{"compound": "MnRh2Ga intermetallic", "space_group": "I4/mmm, tetragonal", "method": "r²SCAN", "remark": "another spin order may be lower", "total spin moment [μB per formula unit]": 4.39}
{"compound": "barium gold silicide (BaAu2Si2)", "space_group": "I4/mmm, tetragonal", "method": "GGA-PBEsol", "total spin moment [μB per formula unit]": 0.00}
{"compound": "bismuth magnesium sulfide (Bi2MgS4)", "space_group": "R-3m, rhombohedral", "method": "r²SCAN+rVV10", "total spin moment [μB per formula unit]": 0.00}
{"compound": "scandium ruthenium antimonide (Sc6RuSb2)", "space_group": "P-62m, hexagonal", "method": "GGA-PBE", "total spin moment [μB per formula unit]": 0.00}
{"compound": "Mn8Co intermetallic", "space_group": "I4/mmm, tetragonal", "method": "r²SCAN", "total spin moment [μB per formula unit]": 0.00}
{"compound": "niobium antimonide (NbSb)", "space_group": "Cmcm, orthorhombic", "method": "r²SCAN", "total spin moment [μB per formula unit]": 0.00}
{"compound": "indium tungsten nitride (InW2N5)", "space_group": "Cmcm, orthorhombic", "method": "r²SCAN", "total spin moment [μB per formula unit]": 0.00}
{"compound": "Fe3Pt4Ni2 intermetallic", "space_group": "C2/m, monoclinic", "method": "r²SCAN+rVV10", "total spin moment [μB per formula unit]": 12.61}
{"compound": "GdRh4Pb intermetallic", "space_group": "F-43m, cubic", "method": "r²SCAN", "total spin moment [μB per formula unit]": 6.87}
{"compound": "TaNbCo4 intermetallic", "space_group": "P-6m2, hexagonal", "method": "r²SCAN", "remark": "doubtful; another spin order may be lower", "total spin moment [μB per formula unit]": 4.72}
{"compound": "gadolinium yttrium antimonide (GdYSb2)", "space_group": "R-3m, rhombohedral", "method": "r²SCAN", "remark": "another spin order may be lower", "total spin moment [μB per formula unit]": 6.99}
{"compound": "vanadium chromium silicide (V2Cr3Si3)", "space_group": "Ibam, orthorhombic", "method": "r²SCAN", "total spin moment [μB per formula unit]": 0.00}
{"compound": "Mn9CoAl10", "space_group": "P4/m", "method": "r²SCAN", "total spin moment [μB per formula unit]": 1.33}
{"compound": "vanadium fluoride (V5F12)", "space_group": "P3, trigonal", "method": "r²SCAN+U", "total spin moment [μB per formula unit]": 7.00}
{"compound": "Eu3HgO", "space_group": "Pm-3m", "method": "r²SCAN", "total spin moment [μB per formula unit]": 22.5}
{"compound": "Ca3La2Ni6", "space_group": "R-3m", "method": "r²SCAN+rVV10", "remark": "the magnetic order is undecided", "total spin moment [μB per formula unit]": 0.00}
{"compound": "Fe3Ni3Pt", "space_group": "I4mm", "method": "GGA-PBEsol", "remark": "another spin order may be lower", "total spin moment [μB per formula unit]": 10.3}
{"compound": "Ca2Ir6B", "space_group": "Fm-3m", "method": "GGA-PBE", "total spin moment [μB per formula unit]": 0.00}
{"compound": "Fe3Ir2 intermetallic", "space_group": "R-3m, rhombohedral", "method": "r²SCAN", "total spin moment [μB per formula unit]": 3.13}
{"compound": "BaGa2Cl4", "space_group": "P4/mmm", "method": "r²SCAN+D3", "total spin moment [μB per formula unit]": 0.00}
{"compound": "FeC2O4·2H2O", "space_group": "C2/c", "method": "r²SCAN+U+rVV10", "total spin moment [μB per formula unit]": 0.00}
{"compound": "L10 NiPt", "space_group": "P4/mmm, tetragonal", "method": "LDA", "total spin moment [μB per formula unit]": 0.91}
{"compound": "Ta7Mo5Os4 intermetallic", "space_group": "P-43m, cubic", "method": "r²SCAN", "total spin moment [μB per formula unit]": 0.00}
{"compound": "molybdenum zinc nitride (Mo3Zn3N)", "space_group": "Fd-3m, cubic", "method": "GGA-PBEsol", "total spin moment [μB per formula unit]": 0.00}